{"formula": "rhombohedral IrRbS2", "sg": "No. 160", "xc": "r2SCAN", "energy above hull [meV/atom]": 6, "cohesive energy [eV/atom]": 4.28, "density [g/cm³]": 6.68, "formation energy with spin-orbit coupling [eV/atom]": -0.835}
{"formula": "half-Heusler BiPdDy", "xc": "r2SCAN", "remark": "4f levels left out", "energy above hull [meV/atom]": 0.0, "density [g/cm³]": 10.71, "formation energy with spin-orbit coupling [eV/atom]": -1.033}
{"formula": "monoclinic MoAc2YO6", "sg": "No. 14", "xc": "r2SCAN+U", "energy above hull [meV/atom]": 11, "density [g/cm³]": 8.11, "formation energy with spin-orbit coupling [eV/atom]": -3.375}
{"formula": "rhombohedral NpY3K4S8", "sg": "No. 166", "xc": "r2SCAN+rVV10", "energy above hull [meV/atom]": 2, "cohesive energy [eV/atom]": 5.03, "density [g/cm³]": 3.67, "formation energy with spin-orbit coupling [eV/atom]": -2.121}